[r2SCAN+rVV10] K2TiTeO6 (Fm-3m): cell volume V = 472.8 Å³, number of atoms in the cell = 40